Simulation summary

Within BEEF-vdW, LiAuZn₂ in Fm-3m is found to have a unit cell volume (Z = 4) of 249.4 Å³.

Within r2SCAN, Fe₃Ni₄Sb₄ in I-42m is found to have a unit cell volume (22 atoms) of 388.5 Å³ and a volume per atom of 17.66 Å³.